Computed values

trigonal GaAlCl6 (P312, #149) was studied in r²SCAN+rVV10, where its total magnetic moment equals 0.00 μB per formula unit. rhombohedral VCl3 (vanadium(III) chloride) (R-3, #148) was studied in LDA, where its total magnetic moment equals 2.0 μB per formula unit. Within PBE, hexagonal Ti5CuAs3 (P63/mcm, #193) is found to have a total magnetic moment of 0.00 μB per formula unit. Within r2SCAN, orthorhombic silver thiocyanate is found to have a total magnetic moment of 0.00 μB per formula unit. orthorhombic La2IO6Cl (P21212, #18) was studied in r2SCAN, where its total magnetic moment equals 0.00 μB per formula unit. cubic BaFeO3 (Pm-3m, #221) was studied in r²SCAN+U, where its total magnetic moment equals 4.0 μB per formula unit. chalcopyrite BeGeAs2 was studied in HSEsol, where its total magnetic moment equals 0.00 μB per formula unit. Within MS-B86bl, tetragonal Mg5CrNi2O8 (P4/mmm, #123) (remark: another spin order may be lower) is found to have a total magnetic moment of 7.13 μB per formula unit.